First-principles data

Compound; Space group; Method; Result
TlMnPaO6; P312; r2SCAN meta-GGA; "hole mass (in the ab plane) 7.4 m_e; hole mass (along c) 2.5 m_e"
C2H12CuN8O8; C2/c; r²SCAN+rVV10; "hole mass (at 2° from a) 6.5 m_e; hole mass (along b) 11 m_e"
Na2Tl2PdO6; C2/m; r2SCAN meta-GGA; "hole mass (along b) 1.9 m_e; hole mass (at 6° from the normal to the bc plane) 2.1 m_e; hole mass (at 6° from c) 5.7 m_e"
K2Np2HfSe6; C2/m; r²SCAN+rVV10; "hole mass (along b) 0.44 m_e; hole mass (along a) 0.55 m_e; hole mass (normal to the ab plane) 20 m_e"
Ba(SCN)Cl; P21/m; r2SCAN meta-GGA; "hole mass (along a) 1.4 m_e; hole mass (along b) 3.8 m_e"
Ba4Nb2WO12; R3m; r2SCAN meta-GGA; "hole mass (in the ab plane) 4.1 m_e; hole mass (along c) 12 m_e"
Ag2FeSnSe4; Pmn21; r²SCAN+rVV10; "hole mass (along a) 1.2 m_e; hole mass (along c) 1.3 m_e"
Sr3Cu2Sc2O5S2; I4/mmm; r2SCAN meta-GGA; hole mass (in the ab plane) 1.0 m_e